Al$_2$VO$_4$ (R$\bar{3}$m) / r2SCAN+U / conventional cell volume (hexagonal axes, Z = 3) 224.5 Å³
Zr2RuRh (Fm-3m) / DFT-r2SCAN / conventional cell volume 279.7 Å³ / number of formula units Z 4
TiVSn2O8 (Immm) / DFT-r2SCAN / conventional cell volume 266.2 Å³ / number of formula units Z 2
Li$_3$Ge (Fm$\bar{3}$m) / DFT-PBEsol (remark: doubtful) / conventional cell volume 238.5 Å³ / number of atoms in the cell 16 / volume per atom 14.90 Å³
ordered Ba$_{0.5}$Sr$_{0.5}$AuSBr (P4mm) / DFT-r2SCAN / conventional cell volume 221.4 Å³ / number of atoms in the cell 8
Ru7C (R-3m) / DFT-r2SCAN / conventional cell volume (hexagonal axes, 144 atoms) 1845 Å³
ordered Sn$_{0.5}$Ge$_{0.5}$ (P6$_3$/mmc) / DFT-PBE / conventional cell volume (4 atoms) 99.93 Å³
Pb2BiTe2Se2 (C2/m) / r2SCAN+rVV10 / conventional cell volume (Z = 2) 445.2 Å³ / volume per atom 31.80 Å³
CsLiClI (R3m) / PET-OMAD-S (machine-learned potential) / conventional cell volume (hexagonal axes) 388.5 Å³ / number of formula units Z 3 / volume per atom 32.38 Å³
Al$_2$AsP (P3m1) / GFN1-xTB (tight binding) / conventional cell volume 85.77 Å³ / number of formula units Z 1 / volume per atom 21.44 Å³
Ga$_2$Al$_2$SeS$_5$ (Pc) / optB86b-vdW / conventional cell volume 441.8 Å³ / number of formula units Z 2 / volume per atom 22.09 Å³
SmAcBe$_2$O$_5$ (C2) / DFT-r2SCAN / conventional cell volume 205.2 Å³ / number of atoms in the cell 18 / volume per atom 11.40 Å³
stannite Ag$_2$CdGeSe$_4$ / DFT (LDA) / conventional cell volume (Z = 2) 399.8 Å³
Ag$_2$PbGeTe$_4$ (Ama2) / PET-OMat-S (machine-learned potential) / conventional cell volume 1043 Å³ / number of formula units Z 4 / volume per atom 32.58 Å³
YPb$_3$ (Pm$\bar{3}$m) / WC / conventional cell volume (Z = 1) 111.1 Å³ / volume per atom 27.77 Å³
Na$_3$ClBr$_2$ (P$\bar{3}$m1) / DFT-PBEsol / conventional cell volume 147.5 Å³ / number of atoms in the cell 6
CoRu$_3$Si$_4$ (Pm) / PET-OMat-S (machine-learned potential) / conventional cell volume (Z = 1) 105.6 Å³
YPdHgGe$_2$ (I$\bar{4}$m2) / MACE-MPA-0 (machine-learned potential) / conventional cell volume (Z = 2) 202.9 Å³
LiBiS$_2$ (R$\bar{3}$m) / SCAN+rVV10 / conventional cell volume (hexagonal axes) 330.6 Å³ / number of formula units Z 3 / volume per atom 27.55 Å³
Sn$_6$Al$_2$PN (C2/m) / PET-OMat-S (machine-learned potential) / conventional cell volume 451.7 Å³ / number of atoms in the cell 20
C14H14O6 (P-1) / r2SCAN+rVV10 / conventional cell volume 604.5 Å³ / number of formula units Z 2
SnSiSe$_3$ (R$\bar{3}$) / vdW-DF3-opt1 / conventional cell volume (hexagonal axes, Z = 6) 741.0 Å³
CoGaNbS$_4$ (Pm) / r2SCAN+rVV10 / conventional cell volume (42 atoms) 756.8 Å³
Gd8OsTa7O32 (C2) / DFT-r2SCAN / conventional cell volume (Z = 2) 1213 Å³
ordered Ba$_{0.5}$Sr$_{0.5}$ZrO$_3$ (R3m) / DFT-PBEsol / conventional cell volume (hexagonal axes, 30 atoms) 431.6 Å³ / volume per atom 14.39 Å³
cubic PbTiO$_3$ (Pm$\bar{3}$m) / DFT-r2SCAN / conventional cell volume 60.95 Å³ / number of formula units Z 1 / volume per atom 12.19 Å³
SnSi$_5$ (P2/m) / DFT-r2SCAN / conventional cell volume 266.2 Å³ / number of formula units Z 2 / volume per atom 22.18 Å³
W3Rh5 (Amm2) / DFT-PBEsol / conventional cell volume 226.7 Å³ / number of formula units Z 2 / volume per atom 14.17 Å³
BaTi$_2$HfO$_6$ (R32) / DFT-PBEsol / conventional cell volume (hexagonal axes) 358.8 Å³ / number of formula units Z 3
1T-NbS$_2$ / rVV10 / conventional cell volume (Z = 1) 59.57 Å³ / volume per atom 19.86 Å³
GeTi$_2$VO$_8$ (Cmm2) / PET-OMat-S (machine-learned potential) / conventional cell volume (Z = 2) 249.1 Å³
CdAl$_2$O$_4$ (P$\bar{4}$2m) / DFT-PBEsol / conventional cell volume (Z = 1) 91.96 Å³